Computed values

We ran r²SCAN+rVV10 on MoSbS4 (space group P63/mmc) and found that its total spin moment is 0.00 μB per formula unit. We ran PBE on La₃NbSb₅ (space group P6₃/mcm) and found that its total spin moment is 0.00 μB per formula unit. When CsO₆Se₂Y (space group Pa-3) is calculated with r²SCAN, the total spin moment is 0.00 μB per formula unit. We ran r²SCAN on BaLa₂O₇Ru (space group P2₁/c) and found that its total spin moment is 0.00 μB per formula unit. We ran LDA on Cl₄K₂Ni (space group I4/mmm) and found that its total spin moment is 0.47 μB per formula unit. We ran r²SCAN+rVV10 on CsH (space group P-6m2) and found that its total spin moment is 0.00 μB per formula unit. When HgSO4 (space group Pmn21) is calculated with HSE06, the total spin moment is 0.00 μB per formula unit. We ran r²SCAN+rVV10 on Cs₃K₂P₄ (space group C2/m) and found that its total spin moment is 0.00 μB per formula unit.